Calculated properties

r2SCANh, of the electrons alone, at long wavelengths run on ordered Hg0.5Zn0.5SiAs1.5P0.5 (No. 7) finished: Δn = 0.035, refractive index = 3.373
r2SCAN+rVV10 run on SrPdPtBi2 (No. 11), (001) slab, outermost layer half a plane of Sr, subsurface Bi finished: workfunction = 2.30 eV
HSE06 hybrid DFT run on GeSb3 (No. 166) finished: electronic DOS in a window of about ±0.2 eV centered on the Fermi energy = 0.287 states/eV per atom
r2SCAN meta-GGA run on Ni2Si (Pnma), neutral Si vacancy, Si-rich finished: formation energy = 2.05 eV
r2SCAN+U run on La3CuO6 (No. 10) finished: mean atomic volume = 14.9 Å^3/atom
a calculation of effective masses (r2SCAN on HSE06+D3's structure, without spin-orbit coupling) run on Y2Te3 (No. 71) finished: absolute VBM offset between spin channels = 0.00 eV
r2SCAN meta-GGA run on Sr3Ag2Au (No. 65) finished: avg. Bader charge (Sr) = 1.31 e, avg. Bader charge (Ag) = -1.20 e, avg. Bader charge (Au) = -1.52 e
DFT (PBEsol) run on BaThW4Si4C2 (P4/mmm) finished: mean atomic volume = 16.4 Å^3/atom
r2SCAN meta-GGA run on LaPdAuGa2 (No. 129) finished: average Bader volume per La atom = 22.2 Å³, average Bader volume per Pd atom = 21.3 Å³, average Bader volume per Au atom = 26.2 Å³, average Bader volume per Ga atom = 15.7 Å³
PET-OMat-S (machine-learned potential) run on YSc2AlN4 (No. 166), at 6 gigapascals finished: lowest ω_opt(Γ) (< 0 if imaginary) = 139.4 1/cm
r2SCAN with HSE06 band edges run on Al3O3N (R-3m), F on O's site, in the growth that favours it most (remark: further charges may be stable) finished: E_form at the VBM (q = +1) = -2.34 eV, E_form at the VBM (q = -1) = 9.00 eV
r2SCAN meta-GGA run on Sc5ZrIn6 (Immm) finished: electric field gradient V_zz at Zr = 0.82 ×10²¹ V/m², EFG asymmetry (Zr) = 0.78, magnitude of C_Q(Zr) = 3.47 MHz, highest Zr NQR frequency = 0.952 MHz
r2SCAN+rVV10 run on RbPrS2 (No. 166) finished: mass-specific isochoric heat capacity at 298 K = 0.326 kJ/(kg K)
r2SCAN with HSE06 band edges run on ScCo2 in contact with Ge (111) (remark: this method failed its lab check) finished: Schottky barrier to the conduction band = 0.39 eV, Schottky barrier to the valence band = 0.26 eV
HSE06 hybrid DFT run on Ti3CuGa3 (No. 12), (100) slab, 9.8 Å thick film (remark: doubtful: it includes the strain energy of another functional's geometry) finished: specific surface energy = 2.24 J/m²
r2SCAN meta-GGA run on PrSF (No. 129) finished: number of electrons in occupied 5d states per Pr atom = 1.5, mean energy of the filled praseodymium 5d states measured from the valence band edge = -3.49 eV, number of electrons in occupied 3p states per S atom = 4.7, mean energy of the filled sulfur 3p states measured from the valence band edge = -1.52 eV, number of electrons in occupied 2p states per F atom = 5.6, mean energy of the filled fluorine 2p states measured from the valence band edge = -5.39 eV